DFT results

formula  symmetry  functional  vibrational Helmholtz free energy at 50 K [meV/atom]  vibrational Helmholtz free energy at 100 K [meV/atom]  vibrational Helmholtz free energy at 200 K [meV/atom]  vibrational Helmholtz free energy at 298 K [meV/atom]  vibrational Helmholtz free energy at 600 K [meV/atom]  vibrational Helmholtz free energy at 1000 K [meV/atom]
BaSrAuP  F-43m  r2SCAN+rVV10  17  9  -23  -66  -242  -536
Cd$_{3}$Te$_{2}$S  P3m1  r2SCAN+rVV10  21  13  -16  -57  -225  -508
IrSb$_{3}$S$_{6}$  P2$_{1}$/m  r2SCAN+rVV10  36  32  13  -15  -145  -375
Nb7Ni6  R-3m  r²SCAN  34  31  15  -12  -136  -360
Y2SiO5  P21/c  r²SCAN  76  75  67  52  -28  -187
Nb$_{2}$Se$_{9}$  P$\bar{1}$  r2SCAN+rVV10  30  25  3  -29  -171  -419
TlSbF$_{4}$  P2$_{1}$/c  r²SCAN  34  28  4  -29  -174  -425
AgBiCu2F8  I422  r²SCAN  42  39  22  -4  -124  -341
AgZn$_{2}$AlSe$_{4}$  I$\bar{4}$2m  r²SCAN  29  24  2  -31  -176  -426
Y4TiSi2O9F6  Cmcm  r²SCAN  71  69  61  46  -38  -202
KTeOF3  P21  r²SCAN  45  40  21  -7  -135  -361
KGd2CuS4  Cmcm  r²SCAN  31  27  8  -22  -157  -395
Mg$_{2}$Se$_{3}$O$_{8}$  C2/c  r²SCAN  70  68  59  42  -44  -212
K$_{2}$BaCr$_{2}$O$_{8}$  R$\bar{3}$m  r²SCAN  65  62  47  24  -83  -279
SrAsF$_{5}$  Pbcm  r²SCAN  44  41  26  1  -115  -327
BaAg$_{5}$  P6/mmm  r²SCAN  15  7  -25  -69  -249  -547
HfFe$_{2}$Si$_{2}$  Pbcm  r²SCAN  46  44  31  10  -96  -296
Ca$_{5}$Se$_{4}$S  Immm  r2SCAN+rVV10  30  27  9  -20  -153  -388
SrVTeO6  P312  r²SCAN  69  67  58  41  -46  -215
U$_{4}$Re$_{7}$Si$_{6}$  Im$\bar{3}$m  r²SCAN  37  34  18  -9  -132  -355
CoAuS$_{2}$  P6$_{3}$/mmc  r²SCAN  47  43  28  5  -108  -316
ScCo$_{3}$C  Pm$\bar{3}$m  r²SCAN  52  50  38  17  -85  -279
BTe  R$\bar{3}$m  r2SCAN+rVV10  65  62  50  30  -68  -254
CuTeSeCl  P2$_{1}$/c  r2SCAN+rVV10  24  18  -7  -43  -197  -462